## SeO in Ama2
r2SCAN+D4 results
unit cell volume: 138.7 Å³
number of atoms in the cell: 8

## BaNbF7 in Pa-3
r2SCAN results
unit cell volume: 970.6 Å³
number of formula units Z: 8

## Sr2AgAuCu2Si4 in C222
PBEsol results
unit cell volume: 363.6 Å³
number of atoms in the cell: 20
volume per atom: 18.18 Å³

## TiTaNb in I4mm
r2SCAN results
unit cell volume (Z = 2): 106.2 Å³
volume per atom: 17.70 Å³

## Ti8Ni in I4/mmm
r2SCAN results
cell volume V (18 atoms): 290.8 Å³

## AlB2-type HfB2 in P6/mmm
revTPSS results
volume of the conventional unit cell: 29.28 Å³
number of atoms in the cell: 3

## Cu3Rh2IrO6 in C2/m
r2SCAN results
volume of the unit cell (24 atoms): 285.1 Å³
volume per atom: 11.88 Å³

## Pt3FePdNi3 in P4mm
MACE-MPA-0 (machine-learned potential) results
conventional cell volume: 108.5 Å³
number of atoms in the cell: 8